Computed values

TaWMo in Fmm2; MACE-MPA-0 (machine-learned potential); cell volume V 199.8 Å³; number of formula units Z 4; volume per atom 16.65 Å³
CaCu2SiSe4 in I-42m; r2SCAN; volume of the conventional unit cell 369.3 Å³; number of atoms in the cell 16
SnGe in P3m1; r2SCAN; cell volume 231.4 Å³; number of formula units Z 4; volume per atom 28.92 Å³
Pb3CdSn2S6 in Amm2; HSE06; conventional cell volume 607.0 Å³; number of atoms in the cell 24
HgMn3STe3 in C2; r2SCAN; unit-cell volume (16 atoms) 475.1 Å³
NbSnS4 in C2/m; rVV10; unit cell volume 269.4 Å³; number of atoms in the cell 12
Pd13B2 in P-1; r2SCAN; volume of the unit cell (Z = 1) 211.5 Å³; volume per atom 14.10 Å³
Ba2Ru2AsPF2 in Imma; PET-MAD-S 1.6 (machine-learned potential); volume of the unit cell (32 atoms) 643.7 Å³
Ca3SbP in Pmmn; r2SCAN+rVV10; conventional cell volume 285.7 Å³; number of formula units Z 2
Au2InSn in Pmmn; r2SCAN; unit-cell volume 180.0 Å³; number of atoms in the cell 8
Ta5Cr in P-3m1; PBEsol; cell volume V (6 atoms) 99.74 Å³
Ti3W2Si2C7 in R3m; r2SCAN; cell volume V (hexagonal axes) 513.9 Å³; number of formula units Z 3
Sb2Se3 in C2/m; r2SCAN+D3(BJ); volume of the conventional unit cell (10 atoms) 270.6 Å³
Ti2VMoN2 in Imm2; HISS; unit cell volume 138.3 Å³; number of atoms in the cell 12
Sr3ThTl2Pb6 in P-3m1; r2SCAN+rVV10; volume of the unit cell (Z = 1) 393.6 Å³
Cu2AgC3N3S3 in Cm; r2SCAN; cell volume V 446.8 Å³; number of formula units Z 2